At the r2SCAN level, IrMoO6 in P21/c shows an energy above hull of 123 meV/atom, a cohesive energy of 5.00 eV/atom, a states at Fermi level of 0.15 per eV per atom, an unenhanced Sommerfeld coefficient of 2.88 mJ/(mol K²), a density of 6.27 g/cm³ and a formation energy with spin-orbit coupling of -1.284 eV/atom.
According to r2SCAN, harmonic, at constant volume, ordered Sc₀.₂₅Al₀.₇₅N in Cm, monoclinic has a harmonic heat capacity at 298 K by r2SCAN of 32.0 J/(mol K).
At the r2SCAN level, RuCo₂Mn in P4/mmm, tetragonal shows an energy above hull of 145 meV/atom, a cohesive energy of 4.71 eV/atom, a states at Fermi level of 0.63 per eV per atom, an unenhanced Sommerfeld coefficient of 5.92 mJ/(mol K²) and a density of 9.23 g/cm³.
At the r2SCAN level, KTeOF₃ in P4₂/n, tetragonal shows an isochoric heat capacity (50 K) of 37.8 J/(mol K), an isochoric heat capacity (100 K) of 74.4 J/(mol K), an isochoric heat capacity (200 K) of 111.6 J/(mol K), an isochoric heat capacity (298 K) of 128.4 J/(mol K), an isochoric heat capacity (600 K) of 143.4 J/(mol K) and an isochoric heat capacity (1000 K) of 147.0 J/(mol K).